First-principles data

Calculations on AgCu (P3m1, #156) with DFT (PBEsol) yield a unit cell volume (Z = 2) of 56.82 Å³. Calculations on Cd3Hg2Se2Te3 (Cm, #8) with HSE06 hybrid DFT yield a cell volume of 656.7 Å³ and a number of formula units Z of 2. With r2SCAN meta-GGA, we obtain for Hf2ZrC3 (P-3m1) a volume of the unit cell of 76.14 Å³, a number of atoms in the cell of 6 and a volume per atom of 12.69 Å³. With DFT (PBEsol), we obtain for PbZnS2 (P3m1, #156) a cell volume V of 101.6 Å³ and a number of formula units Z of 1. Calculations on Sc8AlInN10 (P-1, #2) with DFT (PBE) yield a cell volume V of 228.2 Å³ and a number of formula units Z of 1. Calculations on TiRhPdAg (Pmmm, #47) with HSE06 hybrid DFT yield a cell volume V (4 atoms) of 59.75 Å³. With PET-OMat-S (machine-learned potential), we obtain for TaWRe2P4 (Amm2, #38) a unit-cell volume (Z = 2) of 235.3 Å³. Calculations on KLuS2 (R-3m, #166) with DFT-LDA yield a cell volume (hexagonal axes) of 275.5 Å³ and a number of formula units Z of 3. Calculations on P2O2S (P-3m1, #164) with LAK yield a conventional cell volume (5 atoms) of 84.65 Å³. Calculations on CsBi4Te6 (C2/m, #12) with PBE+D3 yield a unit cell volume of 3196 Å³ and a number of atoms in the cell of 88. Calculations on SrOs2O6 (P-31m, #162) with r2SCAN meta-GGA yield a unit cell volume (Z = 1) of 126.2 Å³ and a volume per atom of 14.02 Å³. Calculations on Cd4HgSeTe4 (I-4, #82) with PET-OMat-S+D3(BJ) (machine-learned potential) yield a volume of the unit cell of 670.1 Å³, a number of formula units Z of 2 and a volume per atom of 33.51 Å³. With r2SCAN meta-GGA, we obtain for Zr2Nb2BiSb (Cmcm) a unit cell volume of 523.6 Å³, a number of formula units Z of 4 and a volume per atom of 21.82 Å³. Calculations on Ta2AuAl (I4/mmm, #139) with PET-MAD-S 1.6 (machine-learned potential) yield a volume of the unit cell of 133.0 Å³ and a number of atoms in the cell of 8. With HSE06+D3(BJ), we obtain for HfMo3S5Te3 (P3m1) a unit-cell volume of 233.4 Å³, a number of formula units Z of 1 and a volume per atom of 19.45 Å³. With r2SCAN+U, we obtain for Ni16MnSi7O32 (P-42m) a volume of the conventional unit cell (Z = 1) of 528.1 Å³ and a volume per atom of 9.430 Å³.